Computed values

r²SCAN predicts that hexagonal Pd6GeAs2 (P-62m) has a cell volume (Z = 1) of 138.3 Å³ and a volume per atom of 15.37 Å³.

vdW-DF3-opt2 predicts that orthorhombic Ca2Pt2Hg (Immm) has a unit cell volume (10 atoms) of 220.4 Å³ and a volume per atom of 22.04 Å³.

MACE-MPA-0+D3(BJ) (machine-learned potential) predicts that fergusonite LaNbO4 (C2/c) has a volume of the unit cell of 336.6 Å³, a number of formula units Z of 4 and a volume per atom of 14.02 Å³.

r2SCAN+rVV10 predicts that tetragonal Tl3InSe4 (I-42m) has a cell volume (Z = 2) of 449.3 Å³.

optB88-vdW predicts that 1T-PtSe2 (P-3m1) (remark: doubtful: it relaxed to a cell whose proportions differ from the given one's by over 8%) has a unit cell volume (Z = 1) of 65.52 Å³.

r²SCAN predicts that ferroelectric perovskite CdTiO3 (Pna21) has a unit cell volume of 220.8 Å³ and a number of atoms in the cell of 20.

HSE gives monoclinic TiSi2O6 (C2/c) a unit cell volume of 419.8 Å³ and a number of atoms in the cell of 36.

WC gives TiAuZn2 (Fm-3m) a volume of the unit cell of 239.0 Å³ and a number of formula units Z of 4.

MACE-MPA-0 (machine-learned potential) gives KNbO3 (Amm2) a cell volume (10 atoms) of 137.4 Å³.

r²SCAN gives monoclinic Ca5As6P2 (C2/m) a unit-cell volume of 635.7 Å³ and a number of formula units Z of 2.

GAM gives cubic ZrAl7 (Fm-3m) a cell volume V (32 atoms) of 520.4 Å³.

PET-MAD-S 1.6 (machine-learned potential) predicts that PbZnS2 (R-3m) has a unit cell volume (hexagonal axes) of 251.5 Å³, a number of formula units Z of 3 and a volume per atom of 20.96 Å³.

PET-OMat-S (machine-learned potential) predicts that In3Al2P5 (R3m) has a volume of the conventional unit cell (hexagonal axes) of 722.6 Å³ and a number of formula units Z of 3.

GGA-PBEsol predicts that SrB6 (Pm-3m) has a volume of the conventional unit cell (7 atoms) of 72.82 Å³ and a volume per atom of 10.40 Å³.

r²SCAN predicts that tetragonal Zr2CuAs4 (P-4m2) has a cell volume V (Z = 1) of 129.8 Å³.

r²SCAN gives Fe7Pt2Ga (Cmmm) a unit-cell volume (20 atoms) of 259.0 Å³ and a volume per atom of 12.95 Å³.